| Compound | Symmetry | Case | Method | Median free path ℓ of the phonons that carry heat [nm] | Median group velocity of heat-carrying phonons [km s⁻¹] | Median τ of heat-carrying phonons [ps] |
|---|---|---|---|---|---|---|
| orthorhombic cobalt gallate | Imma | at 300 kelvin | r2SCAN+U | 180 | 3.9 | 38 |
| orthorhombic CdBeTe2 | Pna21 | at 600 kelvin | r2SCAN+rVV10 | 110 | 1.8 | 43 |
| tetragonal barium calcium tungstate | I4/m | at 300 kelvin | r2SCAN | 1.7 | 1.9 | 1.1 |
| orthorhombic Lu3AlO6 | Cmc21 | at 600 kelvin | r2SCAN | 20 | 2.7 | 6.7 |
| BaSr4S5 | Immm | at 600 K | r2SCAN+rVV10 | 25 | 2.4 | 8.6 |
| rhombohedral MnPd3O8 | R-3m | at 300 kelvin | r2SCAN | 200 | 3.2 | 61 |
| SrIn2Se4 | Cccm | at 300 K | r2SCAN+rVV10 | 26 | 1.7 | 14 |
| tetragonal Ba3GeS5 | I4/mcm | at 300 kelvin | r2SCAN+rVV10 | 9.3 | 2.1 | 3.9 |